First-principles data

Calculations on Ni2MgCa2 [Immm, orthorhombic] with DFT-LDA yield a unit cell volume (Z = 2) of 196.5 Å³ and a volume per atom of 19.65 Å³.

With r2SCAN+rVV10, we obtain for RaKP [Pnma, orthorhombic] a unit cell volume (Z = 4) of 471.6 Å³.

With DFT-LDA, we obtain for Zn2SeTe [R3m, rhombohedral] a unit cell volume (hexagonal axes) of 337.2 Å³ and a number of formula units Z of 3.

Calculations on ZrNbC2 [P4/mmm] with PET-OMAD-S (machine-learned potential) yield a unit cell volume of 47.16 Å³ and a number of formula units Z of 1.

Calculations on Al3Au2IrTi2Hf [Amm2, orthorhombic] with r²SCAN yield a unit cell volume of 304.0 Å³ and a number of formula units Z of 2.

Calculations on Zr5Al2C3 [R-3m] with PET-OMAD-S (machine-learned potential) yield a unit cell volume (hexagonal axes) of 484.0 Å³, a number of atoms in the cell of 30 and a volume per atom of 16.13 Å³.

Calculations on Hg2STe [R3m, rhombohedral] with Stillinger-Weber (force field) yield a unit cell volume (hexagonal axes) of 348.2 Å³ and a number of formula units Z of 3.

With r²SCAN, we obtain for U2B2C [I4/mmm] a unit cell volume (Z = 2) of 141.6 Å³.

Calculations on BeGePAs [Cc, monoclinic] with HSE yield a unit cell volume of 296.0 Å³ and a number of atoms in the cell of 16.

Calculations on PdNb2Te5 [C2/m, monoclinic] with r2SCAN+rVV10 yield a unit cell volume (Z = 4) of 821.1 Å³ and a volume per atom of 25.66 Å³.

Calculations on CaAg4O3 [P-1] with r²SCAN yield a unit cell volume (Z = 10) of 1262 Å³ and a volume per atom of 15.77 Å³.

With r2SCAN+U, we obtain for Ti3HfO5 [P-1, triclinic] a unit cell volume of 208.6 Å³, a number of atoms in the cell of 18 and a volume per atom of 11.59 Å³.